Computed values

gallium arsenide with an a-Ta2O5 overlayer by r²SCAN with hybrid band edges (remark: a learned potential made the glass; this method failed its lab check) => CBM of the insulator relative to the semiconductor 1.08 eV, VBM of the semiconductor relative to the insulator 3.368 eV
nickel(111) coating on zirconia(111) (baddeleyite structure) by r²SCAN+rVV10 with HSE06 band edges => Schottky barrier height for electrons 1.53 eV; vs expt.: Ni on ZrO2: Schottky barrier for electrons 3.2 eV (ALD film on (100) Si, internal photoemission)